r2SCAN run on AmK3F8 (space group I4/mmm) finished: electron density of states mass = 17 m_e, effective density of conduction states at 300 K = 1.7e+21 per cm³, distance to the next conduction band of its spin = 0.00 eV, distance to the conduction bottom of the other spin = 1.39 eV, hole mass = 13 m_e, hole density of states mass = 9.9 m_e
r2SCAN+rVV10 run on C11H21NO4 (space group P2_1) finished: electron density of states mass = 1.6 m_e, effective density of conduction states at 300 K = 5e+19 per cm³, distance to the next conduction band = 0.06 eV, hole mass = 21 m_e, hole density of states mass = 18 m_e, effective density of valence states at 300 K = 2e+21 per cm³